Calculated properties

- Sn (110) deposited on Si$_3$Ge (210) [diamond structure (310)]: r2SCAN+rVV10 smallest cross-interface atomic separation 2.58 Å, interface dipole potential step ΔV -0.517 eV